{"compound": "LuNiAl intermetallic", "space_group": "P-62m, No. 189", "method": "DFT (r2SCAN)", "remark": "the crystal is unstable", "energy liberated by reaction with solid Al [eV per Al atom]": 0.85}